Computed values

- Zn2ScY3 [P4/mmm]: r2SCAN spin wave (SW) bandwidth W_SW 313 meV
- ZnFeY2 [P4/mmm]: r2SCAN spin wave (SW) bandwidth W_SW 377 meV
- NaBa3Os2O9 [P63/mmc]: r2SCAN spin wave (SW) bandwidth W_SW 40 meV
- Ba2MnGaS5 [Cmc21]: r²SCAN+rVV10 spin wave (SW) bandwidth W_SW 24 meV, slowest spin-wave velocity v_sw 0.63 km/s
- AlZnCo2 [Fm-3m]: r2SCAN (remark: The state that began with all its spins parallel has lost its moments, and lies 17 meV per spin above this order in r2SCAN, which is far less than parallel spins do in the model. So its spins don't follow the model, and none of these values can be relied on) spin wave (SW) bandwidth W_SW 255 meV